DFT results

Within PET-MAD-S 1.6 (machine-learned potential), SnGe₃Te₄ (C2/m, monoclinic) is found to have a conventional cell volume (16 atoms) of 449.6 Å³.
ZnCdSr₂O₂S₂ (P3m1, trigonal) was studied in rVV10, where its volume of the conventional unit cell (8 atoms) equals 166.7 Å³ and its volume per atom equals 20.84 Å³.
Within MACE-MPA-0+D3(BJ) (machine-learned potential), PbTiBa₂O₆ (P4/mmm, tetragonal) is found to have a volume of the conventional unit cell (Z = 1) of 143.9 Å³.
Within PBE, zinc blende BP (F-43m, cubic) is found to have a unit cell volume (8 atoms) of 93.98 Å³.